Compound & Space group & Functional & Result \\
\hline
Sc4TeSe5 & C2 & HSE06 hybrid DFT & cell volume V 504.8 Å³; number of formula units Z 2 \\
AgCuO2 & C2/m & r2SCAN meta-GGA & cell volume V (Z = 2) 96.08 Å³ \\
Ni3PtAg5 & Imm2 & EAM (force field) & cell volume V 269.1 Å³; number of atoms in the cell 18 \\
NaHS & I4mm & r2SCAN meta-GGA & cell volume V 111.8 Å³; number of formula units Z 2 \\
InGaAlAs3 & P3m1 & SevenNet-l3i5 (machine-learned potential) & cell volume V 154.2 Å³; number of formula units Z 1 \\
Nb11W & Immm & HISS & cell volume V (24 atoms) 424.2 Å³ \\
Cr2O2BrF & Pmm2 & r2SCAN+U+rVV10 & cell volume V (6 atoms) 84.72 Å³; volume per atom 14.12 Å³ \\
Na4LaNp3Se8 & R-3m & r2SCAN+rVV10 & cell volume V (hexagonal axes) 1295 Å³; number of formula units Z 3; volume per atom 26.98 Å³ \\
GaAl3As3Bi & R3m & r2SCAN+D3(BJ) & cell volume V (hexagonal axes) 591.1 Å³; number of atoms in the cell 24 \\
ZrSnSe2Te2 & P-3m1 & r2SCAN+D3(BJ) & cell volume V 175.1 Å³; number of atoms in the cell 6 \\
BaBi2F8 & P1 & GGA-PBE & cell volume V (Z = 1) 178.5 Å³ \\
Rh2TiSn & I4/mmm & r2SCAN meta-GGA & cell volume V (8 atoms) 124.2 Å³ \\
SrPbZrTiO6 & Pm & GGA-PBE & cell volume V 139.4 Å³; number of formula units Z 1 \\
Cd2Sn2SSe3 & R3m & PET-MAD-S 1.6 (machine-learned potential) & cell volume V (hexagonal axes) 585.3 Å³; number of formula units Z 3 \\
ordered Si0.25Ge0.75 & P3m1 & GGA-PBE & cell volume V 91.81 Å³; number of atoms in the cell 4 \\
IrRh3Cu & Cm & GGA-PBEsol & cell volume V 132.5 Å³; number of atoms in the cell 10; volume per atom 13.25 Å³ \\
ordered Ge0.5Sn0.5S0.5Se0.5 & R3m & SevenNet-l3i5 (machine-learned potential) & cell volume V (hexagonal axes, 12 atoms) 301.7 Å³; volume per atom 25.14 Å³ \\
VCu2 & I4/mmm & r2SCAN meta-GGA & cell volume V (6 atoms) 73.62 Å³; volume per atom 12.27 Å³ \\
CaInI3 & Cmcm & r2SCAN+rVV10 & cell volume V (20 atoms) 777.8 Å³; volume per atom 38.89 Å³ \\
Ir5RhSi4 & C2/m & r2SCAN meta-GGA & cell volume V 280.9 Å³; number of formula units Z 2 \\
Cu2CdSiS2Te2 & Fmm2 & N12 & cell volume V 733.1 Å³; number of atoms in the cell 32 \\
ZrW2Fe9 & R-3m & r2SCAN meta-GGA & cell volume V (hexagonal axes, Z = 3) 475.6 Å³; volume per atom 13.21 Å³ \\
CuInXeBr4 & I-4 & r2SCAN+rVV10 & cell volume V (Z = 2) 477.0 Å³ \\
BaY & Cmmm & WC & cell volume V (4 atoms) 155.1 Å³ \\